## Sc3Ru2Ge [No. 123]
r2SCAN results
atomic volume: 17.0 Å^3/atom